CeRu2P2 [I4/mmm] / r²SCAN / total magnetic moment per atom: 0.13 μB/atom
rutile cobaltous fluoride / r2SCAN+U / total magnetic moment per atom: 0.00 μB/atom
LiZn2GaO4 [I-4] / HSE06 / total magnetic moment per atom: 0.00 μB/atom
Ti6ZnSn [P-6m2] / r²SCAN / total magnetic moment per atom: 0.01 μB/atom
Rb4LaNp3S8 [R-3m] / r2SCAN+rVV10 / total magnetic moment per atom: 0.75 μB/atom
tricopper germanide [Pm-3m] / r²SCAN / total magnetic moment per atom: 0.00 μB/atom
RuNi5 [Pmmn], (010) surface, 11.2 Å film / r²SCAN / total magnetic moment per atom: 0.94 μB/atom
Ni2ZrO4 [P4_1] / r2SCAN+U / total magnetic moment per atom: 0.00 μB/atom